LAK run on CoNiTi2O6 (R3) (remark: other calculations of this phase find no net moment) finished: net magnetic moment per f.u. = 5.0 μB
r²SCAN+rVV10 run on MgCr3O6 (R3) finished: net magnetic moment per f.u. = 0.00 μB
r2SCAN run on Cs2LuF5 (Cm) finished: net magnetic moment per f.u. = 0.00 μB
r2SCAN run on Ba2RuO3 (Immm) finished: net magnetic moment per f.u. = 0.00 μB
LAK run on NiAs-type MnSb finished: net magnetic moment per f.u. = 3.55 μB
PBE+U run on SrNi2Si2O8 (P-3m1) finished: net magnetic moment per f.u. = 0.00 μB
r²SCAN+rVV10 run on Na4Lu3In(P2S6)4 (R3) finished: net magnetic moment per f.u. = 0.00 μB
r²SCAN+rVV10 run on Sc2O2(SeO3) (P21/c) finished: net magnetic moment per f.u. = 0.00 μB
vdW-DF-cx run on IrTe4 (P2/m) finished: net magnetic moment per f.u. = 0.00 μB
r2SCAN run on Ni2Ga2O5 (C2/m) finished: net magnetic moment per f.u. = 0.00 μB
r²SCAN+rVV10 run on LiPb2InS4 (C2/m) finished: net magnetic moment per f.u. = 0.00 μB
PBE run on TiAgMoAl5 (P4/mmm) (remark: another spin order may be lower) finished: net magnetic moment per f.u. = 0.64 μB